DFT results

PET-OMat-S (machine-learned potential) gives AlB7N8 (P3m1, #156) ((0001)-plane biaxial strain: -1%) a direction-averaged lattice contribution to the thermal conductivity at room temperature of 263.4 W/mK, a κ_L perpendicular to c at room temperature of 348.9 W/mK, a c-axis component of the lattice thermal conductivity tensor at room temperature of 92.40 W/mK and a direction-averaged lattice contribution to the thermal conductivity at room temperature with every element isotopically pure of 350.2 W/mK.